First-principles data

AgAl₃Ti₂ [R3̄m, No. 166]
functional: DFT-PBEsol
total spin moment per formula unit: 0.58 μB

Y2Co17H3 [R-3m]
functional: DFT-r2SCAN
total spin moment per formula unit: 27.51 μB